Simulation summary

At the r2SCAN meta-GGA level, calcium platinum rhodium oxide (Ca$_2$PtRhO$_6$) in C2/m shows an absolute value of the spin moment μ$_S$ at the Rh site (SOC included) of 0.47 μ_B.